First-principles data

According to r2SCAN with hybrid band edges, amorphous Al0.5Pr0.5O1.29N0.14 on 4H-SiC (remark: a learned potential made the glass; this method failed a lab check: barrier for electrons; 4f levels left out) has an electron barrier of 0.774 eV.

At the r2SCAN with HSE06 band edges level, a Pb/AlP(001) Schottky junction (remark: this method failed a lab check: a barrier's change between two contacts on one III–V crystal; this method failed a lab check: a barrier's change between two nitrides or other such compounds on Si or Ge) shows an electron barrier of 1.01 eV and a hole barrier of 1.25 eV.

According to r2SCAN+rVV10 with HSE06 band edges, a film of HfB2(11-20) on CaGe2O5(100) (remark: this method failed a lab check: a barrier's change between two metals on one substrate) has an electron barrier of 1.04 eV and a hole barrier of 3.63 eV.

According to r2SCAN+rVV10 with HSE06 band edges, monolayer MoSe2 on IrO2(110) (remark: this method failed a lab check: a barrier's change between two contacts, against spectra) has an electron barrier of 1.47 eV and a hole barrier of 0.331 eV.

According to r2SCAN+rVV10 with HSE06 band edges, a film of Au(111) on bixbyite-type Sc2O3(110) has an electron barrier of 3.22 eV.

At the r2SCAN with HSE06 band edges level, a SnP3/4H-SiC(000-1) Schottky junction (remark: this method failed its lab check) shows an electron barrier of 0.82 eV and a hole barrier of 2.31 eV.

According to r2SCAN+rVV10 with HSE06 band edges, monolayer SnSe2 on Al(111) (remark: the sheet didn't stay whole; this method failed a lab check: a barrier's change between two contacts, against spectra) has an electron barrier of 0.56 eV and a hole barrier of 0.875 eV.

At the r2SCAN with HSE06 band edges level, a ZrGe2/β-Ga2O3(001) Schottky junction (remark: this method failed its lab check) shows an electron barrier of -0.02 eV and a hole barrier of 4.20 eV.

According to r2SCAN+rVV10 with HSE06 band edges, the Mo(111)–PtS2 monolayer interface (remark: the sheet didn't stay whole; this method failed a lab check: a barrier's change between two contacts, against spectra) has an electron barrier of 1.50 eV and a hole barrier of 1.16 eV.

According to r2SCAN with HSE06 band edges, a Ni3Sb/GaN(000-1) Schottky junction (remark: this method failed its lab check) has an electron barrier of 1.61 eV and a hole barrier of 1.54 eV.

At the r2SCAN+rVV10 with HSE06 band edges level, a film of Nb(110) on tetragonal GeO2(100) (remark: this method failed a lab check: a barrier's change between two metals on one substrate) shows an electron barrier of -0.13 eV and a hole barrier of 3.88 eV.

At the r2SCAN+rVV10 with HSE06 band edges level, Im-3m Nb(100) on I-42m NiSi3P4(100) (remark: this method failed a lab check: a barrier's change between two metals on one substrate) shows an electron barrier of 0.422 eV and a hole barrier of 0.491 eV.

According to r2SCAN with hybrid band edges, amorphous Al0.8Sn0.2O1.37N0.15 on GaN (remark: a learned potential made the glass; this method failed a lab check: barrier for electrons) has an electron barrier of 0.868 eV.

At the r2SCAN+rVV10 with HSE06 band edges level, a film of Pt(110) on ZnSe(110) (remark: this method failed a lab check: a barrier's change between two metals on one substrate) shows an electron barrier of 1.22 eV and a hole barrier of 1.12 eV. As measured, Pt on ZnSe has a Schottky barrier for electrons of 1.4 eV (298 K, vacuum-cleaved surface, photoresponse).

According to r2SCAN+rVV10 with HSE06 band edges, P63/mmc Mg(10-11) on Ia-3 La2O3(110) (remark: this method failed a lab check: a barrier's change between two metals on one substrate) has an electron barrier of 1.21 eV and a hole barrier of 3.70 eV.

At the r2SCAN+rVV10 with HSE06 band edges level, a film of Ir(001) on ZrO2(001) (tetragonal zirconia type) shows an electron barrier of 1.94 eV.

According to r2SCAN+rVV10 with HSE06 band edges, a film of TaS2(0001) on Y3Al5O12(100) (remark: this method failed a lab check: a barrier's change between two metals on one substrate) has an electron barrier of 3.47 eV and a hole barrier of 2.77 eV.

According to r2SCAN+rVV10 with HSE06 band edges, P21/m Pt6Si5(001) on Fm-3m ZrO2(111) (remark: this method failed a lab check: a barrier's change between two metals on one substrate) has an electron barrier of 1.81 eV and a hole barrier of 3.19 eV.

At the r2SCAN+rVV10 with HSE06 band edges level, Pnma ZrGe(110) on I-42d MgSiAs2(110) (remark: this method failed a lab check: a barrier's change between two metals on one substrate) shows an electron barrier of 0.95 eV and a hole barrier of 0.80 eV.

At the r2SCAN+rVV10 with HSE06 band edges level, the Os(0001)–ZrSe2 monolayer interface (remark: the sheet didn't stay whole; this method failed a lab check: a barrier's change between two contacts, against spectra) shows an electron barrier of 0.448 eV and a hole barrier of 0.594 eV.

At the r2SCAN+rVV10 with HSE06 band edges level, a film of RuAl(110) on X1 oxyorthosilicate-type La2SiO5(−101) shows an electron barrier of 2.85 eV.

According to r2SCAN+rVV10 with HSE06 band edges, a film of SiTe2(01-11) on SrTiO3(100) (remark: this method failed a lab check: a barrier's change between two metals on one substrate) has an electron barrier of 0.92 eV and a hole barrier of 2.41 eV.

According to r2SCAN+rVV10 with HSE06 band edges, Fm-3m ErSb(100) on P42/mnm GeO2(100) (remark: this method failed a lab check: a barrier's change between two metals on one substrate; 4f levels left out) has an electron barrier of 0.06 eV and a hole barrier of 3.69 eV.

According to r2SCAN+rVV10 with HSE06 band edges, Ag(111) on HfO2(110) (polar orthorhombic hafnia structure) has an electron barrier of 2.95 eV.

According to r2SCAN+rVV10 with HSE06 band edges, a film of Ni3B(001) on Cu2CdSiS4(110) (remark: this method failed a lab check: a barrier's change between two metals on one substrate) has an electron barrier of 1.14 eV and a hole barrier of 1.22 eV.

At the r2SCAN+rVV10 with HSE06 band edges level, a film of cubic NbN(100) on HoNiSb(100) (remark: this method failed a lab check: a barrier's change between two metals on one substrate; 4f levels left out) shows an electron barrier of 0.07 eV and a hole barrier of 0.35 eV.

According to r2SCAN with HSE06 band edges, NiAs on In2AsP(110) (remark: this method failed a lab check: a barrier's change between two contacts on one III–V crystal; this method failed a lab check: a barrier's change between two nitrides or other such compounds on Si or Ge) has an electron barrier of -0.125 eV and a hole barrier of 0.875 eV.

According to r2SCAN with HSE06 band edges, ErAu on 3C-SiC(110) (remark: this method failed its lab check; 4f levels left out) has an electron barrier of 0.74 eV and a hole barrier of 1.48 eV.

At the r2SCAN+rVV10 with HSE06 band edges level, I41/amd Sn(110) on P21/m V2O5(001) (remark: this method failed a lab check: a barrier's change between two metals on one substrate) shows an electron barrier of 0.29 eV and a hole barrier of 2.54 eV.

At the r2SCAN+rVV10 with HSE06 band edges level, the Os(10-10)–MoSe2 monolayer interface (remark: this method failed a lab check: a barrier's change between two contacts, against spectra) shows an electron barrier of 0.829 eV and a hole barrier of 0.976 eV.

According to r2SCAN+rVV10 with HSE06 band edges, a film of Bi(0001) on cubic ZnS(110), coincidence cell 2 (remark: this method failed a lab check: a barrier's change between two metals on one substrate) has an electron barrier of 1.35 eV and a hole barrier of 2.05 eV. Measurements on Bi on ZnS find a Schottky barrier for electrons of 1.14 eV (300 K, n-type, highest reported value).

At the r2SCAN with HSE06 band edges level, a Tm/AlGaAs2(001) Schottky junction (remark: this method failed a lab check: a barrier's change between two contacts on one III–V crystal; this method failed a lab check: a barrier's change between two nitrides or other such compounds on Si or Ge; 4f levels left out) shows an electron barrier of 0.36 eV and a hole barrier of 1.38 eV.